First-principles data

compound & space group & theory & remark & result \\
\hline
Mg2Os3Si & P63/mmc & DFT (r2SCAN) & - & unit cell volume (Z = 2) 185.9 Å³ \\
MnFeB2 & P21/m & DFT (PBE) & - & unit cell volume 65.20 Å³; number of formula units Z 2 \\
TaVN$_{2}$ & P-6m2 & DFT (PBEsol) & - & unit cell volume (Z = 1) 38.38 Å³ \\
Pd$_{3}$Si$_{4}$ & C2/m & DFT (r2SCAN) & - & unit cell volume (Z = 2) 220.7 Å³ \\
TaAl2 & Pnma & PET-OMat-S (machine-learned potential) & - & unit cell volume 195.9 Å³; number of atoms in the cell 12 \\
molybdenum sulfide selenide (MoSeS) & P3m1 & r2SCAN+rVV10 & - & unit cell volume (Z = 3) 173.9 Å³ \\
HfMo$_{2}$Si$_{2}$C$_{5}$ & P3m1 & DFT (LDA) & - & unit cell volume (10 atoms) 119.4 Å³; volume per atom 11.94 Å³ \\
AgSbHf$_{2}$O$_{6}$ & R3 & optB88-vdW & doubtful: it relaxed to a cell whose proportions differ from the given one's by over 8% & unit cell volume (hexagonal axes) 422.2 Å³; number of formula units Z 3 \\
iron(III) chloride (FeCl$_{3}$) & R-3c & r2SCAN+U+rVV10 & - & unit cell volume (hexagonal axes) 506.2 Å³; number of formula units Z 6; volume per atom 21.09 Å³ \\
Mg$_{2}$Cu & P4/mmm & WC & - & unit cell volume (3 atoms) 59.00 Å³; volume per atom 19.67 Å³ \\
CuRhO$_{3}$ & Cmmm & r2SCAN+U & - & unit cell volume (Z = 4) 208.6 Å³ \\
Y2MnZnC & P4/mmm & DFT (r2SCAN) & doubtful & unit cell volume (5 atoms) 96.71 Å³ \\
Cu$_{2}$CdSiSTe$_{2}$Se & Cm & hybrid DFT (HSE06) & - & unit cell volume (Z = 2) 392.3 Å³ \\
Rb2CaCdF6 & Fm-3m & SevenNet-l3i5+D3(BJ) (machine-learned potential) & - & unit cell volume 717.8 Å³; number of atoms in the cell 40 \\
Pb$_{3}$CdS$_{2}$Te$_{2}$ & C2/m & DFT (r2SCAN) & - & unit cell volume 462.6 Å³; number of atoms in the cell 16; volume per atom 28.91 Å³ \\
Cs$_{2}$MgPbSeS$_{3}$ & Cm & DFT (PBEsol) & - & unit cell volume (Z = 2) 482.0 Å³ \\